Calculated properties

Crystal, Symmetry, Functional, Electronic specific heat coefficient Cel/T [mJ/(mol K²)]
TiFe6Ge6, "Immm, no. 71", PBEsol+DMFT, 230.2